{"compound": "Ba2ZrGeO6", "space_group": "P4/mmm", "method": "MS1", "electron effective mass m* [m0]": 0.38}
{"compound": "Ca3Fe2W2O12", "space_group": "Pm", "method": "r2SCAN+U", "electron effective mass m* [m0]": 2.30}